With DFT (r2SCAN), we obtain for Mg9InAl2 in P4/mmm a bare Drude plasma energy of 7.56 eV, a lowest principal unscreened plasma frequency of 7.25 eV, a lowest plasmon energy ħω_pl of 11.86 eV, a −Re(ε)/Im(ε) at a wavelength of 633 nm of 1.5, a solar absorptance α$_s$ (opaque) of 15 % and a daylight transmittance of a 10 nm film of 17 %.
With DFT (r2SCAN), we obtain for Au$_4$Ga$_3$GeLa$_2$ in No. 115 a bare Drude plasma energy of 4.71 eV, a lowest principal unscreened plasma frequency of 3.45 eV, a lowest plasmon energy ħω_pl of 12.86 eV, a −Re(ε)/Im(ε) at a wavelength of 633 nm of 0.35, a solar absorptance α$_s$ (opaque) of 38 % and a daylight transmittance of a 10 nm film of 27 %.
With DFT (r2SCAN), we obtain for Y3Rh3Ga8 in Immm a bare Drude plasma energy of 3.11 eV, a lowest principal unscreened plasma frequency of 2.30 eV, a lowest plasmon energy ħω_pl of 14.26 eV, a solar absorptance α$_s$ (opaque) of 44 %, a daylight transmittance of a 10 nm film of 24 % and a width of the hyperbolic region of 0.00 eV.
With DFT (r2SCAN), we obtain for LaMgPd$_2$Si$_2$ in No. 164 a bare Drude plasma energy of 5.17 eV, a lowest principal unscreened plasma frequency of 4.09 eV, a lowest plasmon energy ħω_pl of 14.68 eV, a −Re(ε)/Im(ε) at a wavelength of 633 nm of 0.26, a solar absorptance α$_s$ (opaque) of 43 % and a daylight transmittance of a 10 nm film of 44 %.
Calculations on Ge$_4$Ir$_2$Sr$_3$ in No. 12 with DFT (r2SCAN) yield a bare Drude plasma energy of 3.45 eV, a lowest principal unscreened plasma frequency of 1.19 eV, a lowest plasmon energy ħω_pl of 13.68 eV, a solar absorptance α$_s$ (opaque) of 53 %, a daylight transmittance of a 10 nm film of 41 % and a width of the hyperbolic region of 0.56 eV.
Calculations on PdPt$_2$Sn$_4$ in No. 12 with DFT (r2SCAN) yield a bare Drude plasma energy of 5.41 eV, a lowest principal unscreened plasma frequency of 4.08 eV, a lowest plasmon energy ħω_pl of 14.92 eV, a −Re(ε)/Im(ε) at a wavelength of 633 nm of 0.26, a solar absorptance α$_s$ (opaque) of 35 % and a daylight transmittance of a 10 nm film of 22 %.
With DFT (r2SCAN), we obtain for Ir$_2$Nb$_3$Ru in No. 65 a bare Drude plasma energy of 7.17 eV, a lowest principal unscreened plasma frequency of 6.89 eV, a lowest plasmon energy ħω_pl of 12.95 eV, a solar absorptance α$_s$ (opaque) of 35 %, a daylight transmittance of a 10 nm film of 11 % and a width of the hyperbolic region of 0.00 eV.
With DFT (r2SCAN), we obtain for Ca$_2$GeSi$_2$ in No. 12 a bare Drude plasma energy of 2.29 eV, a lowest principal unscreened plasma frequency of 1.62 eV, a lowest plasmon energy ħω_pl of 14.01 eV, a solar absorptance α$_s$ (opaque) of 53 %, a daylight transmittance of a 10 nm film of 36 % and a width of the hyperbolic region of 0.00 eV.
Calculations on Mg$_3$Ti$_2$Zr$_2$ in No. 65 with DFT (r2SCAN) yield a bare Drude plasma energy of 3.24 eV, a lowest principal unscreened plasma frequency of 2.24 eV, a lowest plasmon energy ħω_pl of 12.10 eV, a −Re(ε)/Im(ε) at a wavelength of 633 nm of 0.33, a solar absorptance α$_s$ (opaque) of 33 % and a daylight transmittance of a 10 nm film of 14 %.
Calculations on CoLa$_2$Mg in No. 123 with DFT (r2SCAN) yield a bare Drude plasma energy of 4.04 eV, a lowest principal unscreened plasma frequency of 3.20 eV, a lowest plasmon energy ħω_pl of 11.09 eV, a −Re(ε)/Im(ε) at a wavelength of 633 nm of 0.08, a solar absorptance α$_s$ (opaque) of 42 % and a daylight transmittance of a 10 nm film of 22 %.
Calculations on Ba$_2$LuCmO$_6$ in No. 225 with DFT (r2SCAN) yield a bare Drude plasma energy of 2.44 eV, a lowest plasmon energy ħω_pl of 1.14 eV, a width of the transparency window above the plasmon of 0.04 eV, a solar absorptance α$_s$ (opaque) of 74 %, a daylight transmittance of a 10 nm film of 85 % and a mean imaginary dielectric constant ε₂ due to interband transitions at wavelengths of 800 to 2500 nm of 1.8.
Calculations on InIr$_5$Mg$_2$Si$_2$ in No. 127 with DFT (r2SCAN) yield a bare Drude plasma energy of 4.42 eV, a lowest principal unscreened plasma frequency of 2.72 eV, a lowest plasmon energy ħω_pl of 19.64 eV, a −Re(ε)/Im(ε) at a wavelength of 633 nm of 0.25 and a solar absorptance α$_s$ (opaque) of 40 %.
With DFT (r2SCAN), we obtain for Ag$_4$Mg$_3$Y in No. 123 a bare Drude plasma energy of 5.97 eV, a lowest principal unscreened plasma frequency of 5.75 eV, a lowest plasmon energy ħω_pl of 9.35 eV, a −Re(ε)/Im(ε) at a wavelength of 633 nm of 0.95, a solar absorptance α$_s$ (opaque) of 25 % and a daylight transmittance of a 10 nm film of 33 %.
Calculations on AlNi$_6$Ti in No. 123 with DFT (r2SCAN) yield a bare Drude plasma energy of 3.05 eV, a lowest principal unscreened plasma frequency of 2.80 eV, a lowest plasmon energy ħω_pl of 13.51 eV, a −Re(ε)/Im(ε) at a wavelength of 633 nm of 0.33, a solar absorptance α$_s$ (opaque) of 36 % and a daylight transmittance of a 10 nm film of 15 %.
With DFT (r2SCAN), we obtain for Cu$_8$Ga$_2$Si in No. 12 a bare Drude plasma energy of 7.57 eV, a lowest principal unscreened plasma frequency of 7.20 eV, a lowest plasmon energy ħω_pl of 16.89 eV, a −Re(ε)/Im(ε) at a wavelength of 633 nm of 0.92, a solar absorptance α$_s$ (opaque) of 25 % and a daylight transmittance of a 10 nm film of 32 %.
With DFT (r2SCAN), we obtain for Ag$_2$PdSr$_2$ in No. 12 a bare Drude plasma energy of 3.49 eV, a lowest principal unscreened plasma frequency of 3.08 eV, a lowest plasmon energy ħω_pl of 8.12 eV, a −Re(ε)/Im(ε) at a wavelength of 633 nm of 0.28, a solar absorptance α$_s$ (opaque) of 43 % and a daylight transmittance of a 10 nm film of 39 %.
With DFT (r2SCAN), we obtain for SrPd4Ag in F-43m a bare Drude plasma energy of 4.25 eV, a lowest plasmon energy ħω_pl of 8.99 eV, a −Re(ε)/Im(ε) at a wavelength of 633 nm of 0.40, a solar absorptance α$_s$ (opaque) of 37 %, a daylight transmittance of a 10 nm film of 32 % and a mean imaginary dielectric constant ε₂ due to interband transitions at wavelengths of 800 to 2500 nm of 40.
With DFT (r2SCAN), we obtain for Ir$_5$Rh$_4$V$_4$ in No. 87 a bare Drude plasma energy of 3.48 eV, a lowest principal unscreened plasma frequency of 3.24 eV, a −Re(ε)/Im(ε) at a wavelength of 633 nm of 0.11, a solar absorptance α$_s$ (opaque) of 30 %, a daylight transmittance of a 10 nm film of 8 % and a width of the hyperbolic region of 0.00 eV.
Calculations on CaRuZn$_3$ in No. 63 with DFT (r2SCAN) yield a bare Drude plasma energy of 3.83 eV, a lowest principal unscreened plasma frequency of 3.69 eV, a lowest plasmon energy ħω_pl of 12.77 eV, a −Re(ε)/Im(ε) at a wavelength of 633 nm of 0.24, a solar absorptance α$_s$ (opaque) of 38 % and a daylight transmittance of a 10 nm film of 23 %.
Calculations on AgLaSc$_2$ in No. 123 with DFT (r2SCAN) yield a bare Drude plasma energy of 3.46 eV, a lowest principal unscreened plasma frequency of 1.55 eV, a lowest plasmon energy ħω_pl of 11.21 eV, a −Re(ε)/Im(ε) at a wavelength of 633 nm of 0.10, a solar absorptance α$_s$ (opaque) of 38 % and a daylight transmittance of a 10 nm film of 23 %.
With DFT (r2SCAN), we obtain for CaRh6SbAs3 in P-6m2 a bare Drude plasma energy of 2.77 eV, a lowest plasmon energy ħω_pl of 20.54 eV, a solar absorptance α$_s$ (opaque) of 47 %, a daylight transmittance of a 10 nm film of 21 %, a width of the hyperbolic region of 0.00 eV and a mean imaginary dielectric constant ε₂ due to interband transitions at wavelengths of 800 to 2500 nm of 31.
Calculations on CuScSi$_2$ in No. 63 with DFT (r2SCAN) yield a bare Drude plasma energy of 3.40 eV, a lowest principal unscreened plasma frequency of 2.17 eV, a lowest plasmon energy ħω_pl of 16.95 eV, a solar absorptance α$_s$ (opaque) of 40 %, a daylight transmittance of a 10 nm film of 20 % and a width of the hyperbolic region of 0.00 eV.
Calculations on Al$_2$Sc$_3$Zn$_2$ in No. 12 with DFT (r2SCAN) yield a bare Drude plasma energy of 2.84 eV, a lowest principal unscreened plasma frequency of 2.67 eV, a lowest plasmon energy ħω_pl of 13.99 eV, a solar absorptance α$_s$ (opaque) of 44 %, a daylight transmittance of a 10 nm film of 23 % and a width of the hyperbolic region of 0.00 eV.
Calculations on AlAuZr$_6$ in No. 123 with DFT (r2SCAN) yield a bare Drude plasma energy of 3.33 eV, a lowest principal unscreened plasma frequency of 2.95 eV, a lowest plasmon energy ħω_pl of 15.85 eV, a −Re(ε)/Im(ε) at a wavelength of 633 nm of 0.38, a solar absorptance α$_s$ (opaque) of 36 % and a daylight transmittance of a 10 nm film of 23 %.
Calculations on AgRh$_2$Zr$_3$ in No. 123 with DFT (r2SCAN) yield a bare Drude plasma energy of 5.01 eV, a lowest principal unscreened plasma frequency of 3.02 eV, a lowest plasmon energy ħω_pl of 12.07 eV, a −Re(ε)/Im(ε) at a wavelength of 633 nm of 0.91, a solar absorptance α$_s$ (opaque) of 36 % and a daylight transmittance of a 10 nm film of 46 %.
With DFT (r2SCAN), we obtain for IrRhZn$_2$ in No. 225 a bare Drude plasma energy of 7.63 eV, a lowest plasmon energy ħω_pl of 14.88 eV, a −Re(ε)/Im(ε) at a wavelength of 633 nm of 0.19, a solar absorptance α$_s$ (opaque) of 33 %, a daylight transmittance of a 10 nm film of 36 % and a mean imaginary dielectric constant ε₂ due to interband transitions at wavelengths of 800 to 2500 nm of 12.
Calculations on AlY in No. 57 with DFT (r2SCAN) yield a bare Drude plasma energy of 2.13 eV, a lowest principal unscreened plasma frequency of 1.49 eV, a lowest plasmon energy ħω_pl of 13.55 eV, a −Re(ε)/Im(ε) at a wavelength of 633 nm of 0.14, a solar absorptance α$_s$ (opaque) of 43 % and a daylight transmittance of a 10 nm film of 27 %.
With DFT (r2SCAN), we obtain for Ta6PdAu in Pm-3 a bare Drude plasma energy of 3.82 eV, a lowest plasmon energy ħω_pl of 18.26 eV, a −Re(ε)/Im(ε) at a wavelength of 633 nm of 0.07, a solar absorptance α$_s$ (opaque) of 35 %, a daylight transmittance of a 10 nm film of 13 % and a mean imaginary dielectric constant ε₂ due to interband transitions at wavelengths of 800 to 2500 nm of 58.
With DFT (r2SCAN), we obtain for Ca$_2$RhZn$_3$ in No. 194 a bare Drude plasma energy of 4.16 eV, a lowest principal unscreened plasma frequency of 3.86 eV, a lowest plasmon energy ħω_pl of 11.46 eV, a −Re(ε)/Im(ε) at a wavelength of 633 nm of 0.44, a solar absorptance α$_s$ (opaque) of 35 % and a daylight transmittance of a 10 nm film of 28 %.
With DFT (r2SCAN), we obtain for Ni2IrB in Cmcm a bare Drude plasma energy of 3.97 eV, a lowest principal unscreened plasma frequency of 3.65 eV, a lowest plasmon energy ħω_pl of 23.06 eV, a −Re(ε)/Im(ε) at a wavelength of 633 nm of 0.40, a solar absorptance α$_s$ (opaque) of 34 % and a daylight transmittance of a 10 nm film of 22 %.
Calculations on Al$_7$Ba$_2$Mg in No. 115 with DFT (r2SCAN) yield a bare Drude plasma energy of 3.31 eV, a lowest principal unscreened plasma frequency of 1.46 eV, a lowest plasmon energy ħω_pl of 11.69 eV, a solar absorptance α$_s$ (opaque) of 41 %, a daylight transmittance of a 10 nm film of 15 % and a width of the hyperbolic region of 0.00 eV.
With DFT (r2SCAN), we obtain for CoFeHfTa in No. 216 a bare Drude plasma energy of 4.06 eV, a lowest plasmon energy ħω_pl of 20.08 eV, a solar absorptance α$_s$ (opaque) of 46 %, a daylight transmittance of a 10 nm film of 20 % and a mean imaginary dielectric constant ε₂ due to interband transitions at wavelengths of 800 to 2500 nm of 24.